Mo₃Mn (Cmmm) / PET-OMat-S (machine-learned potential) / conventional cell volume (8 atoms) 117.4 Å³
Mg₂CdZn₂Se₅ (R3m) / PBEsol0 / cell volume (hexagonal axes) 742.9 Å³ / number of formula units Z 3
samarium monosulfide (SmS) (Fm3̄m) / PET-OMat (a learned potential that was trained on PBE), at its own relaxed structure and not DFT's / unit cell volume (Z = 4) 181.7 Å³
Hf₂Sn (I4/mcm) / DFT (PBEsol) / cell volume V (Z = 4) 259.0 Å³
AlB4N5 (I-4) / GFN1-xTB (tight binding) / unit cell volume 137.8 Å³ / number of atoms in the cell 20
Ge2Si (P3m1) / DFT (r2SCAN) / cell volume 130.7 Å³ / number of formula units Z 2
YCo2Cu3 (Cmmm) / DFT (r2SCAN) / cell volume 170.4 Å³ / number of atoms in the cell 12 / volume per atom 14.20 Å³
Pb₄S₃Se (Pmmm) / DFT (PBEsol) / unit cell volume 211.1 Å³ / number of formula units Z 1
MgAu3In2 (P-3m1) / DFT (r2SCAN) / volume of the unit cell 118.6 Å³ / number of atoms in the cell 6 / volume per atom 19.76 Å³
TaNbC₂ (P4/mmm) / DFT (r2SCAN) / unit cell volume 44.72 Å³ / number of formula units Z 1 / volume per atom 11.18 Å³
Ti3C2O2 (R-3m) / r²SCAN+rVV10 / volume of the unit cell (hexagonal axes) 225.8 Å³ / number of formula units Z 3
zinc zirconate (ZnZrO₃) (Pnma) / rigid-ion Morse (force field) / unit cell volume 230.5 Å³ / number of atoms in the cell 20
Zr2C (P-3m1) / hybrid DFT (HSE06) / volume of the conventional unit cell 51.89 Å³ / number of atoms in the cell 3
TiTaAlC (P6₃mc) / DFT (r2SCAN) / volume of the conventional unit cell (8 atoms) 112.1 Å³
K₂WAgF₆ (Fm3̄m) / PET-MAD-S 1.6 (machine-learned potential) / unit-cell volume (40 atoms) 688.6 Å³
Al₃B₅N₈ (C2) / PET-OMat-S (machine-learned potential) / unit cell volume (32 atoms) 287.3 Å³ / volume per atom 8.978 Å³
KLaTi₂O₆ (P4/mmm) / DFT (PBEsol) / unit cell volume (10 atoms) 117.9 Å³
SrAlP₂O₈ (C2/m) / DFT (PBEsol) / conventional cell volume (24 atoms) 296.8 Å³
h-BN-type ZnO (P63/mmc) / DFT (r2SCAN) / unit cell volume 45.28 Å³ / number of atoms in the cell 4
Ba₂RuCoO₆ (P3m1) / PBE+U / unit cell volume (Z = 3) 406.8 Å³
Ta₄V (Fmmm) / MACE-MPA-0 (machine-learned potential) / cell volume 348.0 Å³ / number of atoms in the cell 20 / volume per atom 17.40 Å³
Gd₄RuCd (F4̄3m) / DFT (r2SCAN) / unit cell volume (Z = 16) 2576 Å³
FeSi-type osmium monosilicide / PW91 / conventional cell volume 111.1 Å³ / number of atoms in the cell 8 / volume per atom 13.89 Å³
HfSnO₄ (Pmmm) / mBEEF / conventional cell volume 147.2 Å³ / number of atoms in the cell 12
InNaS (R-3m) / DFT (r2SCAN) / unit cell volume (hexagonal axes) 991.9 Å³ / number of formula units Z 12
Ta₄BeSi₃As₄ (Pm) / DFT (r2SCAN) / conventional cell volume 188.8 Å³ / number of atoms in the cell 12 / volume per atom 15.73 Å³
Ba₂SrGa₂O₆ (C2/m) / SevenNet-0 (machine-learned potential) / unit cell volume (22 atoms) 396.9 Å³
SrCuPtGe₂ (I4̄m2) / DFT (PBEsol) / volume of the unit cell 188.7 Å³ / number of formula units Z 2 / volume per atom 18.87 Å³
Au3Al2GaS6 (Cm) / PET-OMat-S (machine-learned potential) / unit cell volume (24 atoms) 558.9 Å³
Ti₂AlRuO₆ (R3) / SevenNet-0 (machine-learned potential) / volume of the conventional unit cell (hexagonal axes) 301.3 Å³ / number of formula units Z 3
CaMgAgY (F-43m) / DFT (PBEsol) / conventional cell volume 404.2 Å³ / number of formula units Z 4
CaCu5-type LaCu5 (P6/mmm) / DFT (PBEsol) / unit cell volume 91.15 Å³ / number of atoms in the cell 6